At the DFT (r2SCAN) level, Ti3C2As (P63/mmc) shows a magnetic moment per formula unit of 0.00 μB.
According to r2SCANh, Li2CdGeO4 (Pmn21) has a total spin moment per formula unit of 0.00 μB.
According to DFT (r2SCAN), PuS (plutonium sulfide) (R-3m) has a net moment per formula unit of 0.00 μB.
At the r2SCAN+U+rVV10 level, Cu3PtO4 (copper platinum oxide) (Pmna) shows a net magnetic moment of 0.00 μB/formula unit.
At the DFT (r2SCAN) level, Nd4PdO7 (neodymium palladium oxide) (P-1) (remark: 4f moments left out) shows a net magnetic moment of 0.00 μB/formula unit.
According to r2SCAN+rVV10, HgF2 (mercury fluoride) (Fm-3m) has a total spin moment of 0.00 μB per formula unit.
At the HSE06+D3 level, Cu2ZrCl6 (copper zirconium chloride) (P-3) shows a net moment per formula unit of 0.00 μB.
According to DFT (r2SCAN), IrCu (P63/mmc) (remark: the magnetic order is undecided) has a net moment per formula unit of 0.15 μB.
At the DFT (r2SCAN) level, CrCoCuCd intermetallic (P4/nmm) (remark: another spin order may be lower) shows a net magnetic moment of 3.83 μB/formula unit.
According to DFT (LDA), ScMnNi4 (F-43m) has a total magnetic moment of 5.19 μB/formula unit.
According to r2SCAN+U, Ag2TiMoO6 (silver titanium molybdenum oxide) (R3) has a total magnetic moment of 0.00 μB per formula unit.
At the DFT (LDA) level, Pt2PdMn3 intermetallic (P3m1) (remark: not the ground state) shows a net moment of 11.15 μB/formula unit.
According to DFT (r2SCAN), NbCo2Pt intermetallic (I-4m2) has a magnetic moment per formula unit of 2.26 μB.
According to DFT (r2SCAN), TiGa3 intermetallic (Pm-3m) has a magnetic moment of 0.00 μB per formula unit.
At the DFT (r2SCAN) level, Gd3Tl5 (Cmcm) shows a net moment of 0.00 μB/formula unit.
According to DFT-PBE, PrFe2B6 (praseodymium iron boride) (Pmma) (remark: 4f moments left out) has a magnetic moment of 0.00 μB/formula unit.
At the DFT (r2SCAN) level, MgNi3H (magnesium nickel hydride) (Pm-3m) shows a total magnetic moment of 0.78 μB/formula unit.
According to revPBE+D3, schafarzikite (FeSb2O4) (remark: D3 may have made this false; in its own antiferromagnetic order) has a magnetic moment per formula unit of 0.00 μB.
According to rev-vdW-DF2, Si2AsP (P-6m2) has a magnetic moment of 0.00 μB per formula unit.
At the rev-vdW-DF2 level, TlScO2 (Pmmn) shows a total spin moment of 0.00 μB/formula unit.
At the DFT (r2SCAN) level, aeschynite-type CaNb2O6 shows a net moment of 0.00 μB/formula unit.
According to DFT (r2SCAN), Ba3Fe2RuO9 (barium iron ruthenium oxide) (P-3m1) has a net moment of 4.00 μB/formula unit.
At the r2SCAN+rVV10 level, LiMnGaAs2 (lithium manganese gallium arsenide) (Pmmn) shows a net moment of 0.00 μB/formula unit.
According to DFT (r2SCAN), Dy3Ir7B2 (dysprosium iridium boride) (R-3m) (remark: 4f moments left out) has a magnetic moment per formula unit of 0.00 μB.